DFT results

Meep, on r²SCAN+rVV10 predicts that YIr₃B [Pm3̄m, No. 221] has a wire-grid PER at 365 nm of 33.1 dB and a transmission of the wire grid at 365 nm of 65 %.

Meep, on r²SCAN gives Zr₂Fe₃Ge [P6₃/mmc, No. 194] a wire-grid PER at 365 nm of 29.9 dB and a transmission of the wire grid at 365 nm of 66 %.

Meep, on r²SCAN gives Heusler Co2FeGe [Fm-3m] a wire-grid PER at 365 nm of 30.2 dB and a transmission of the wire grid at 365 nm of 66 %.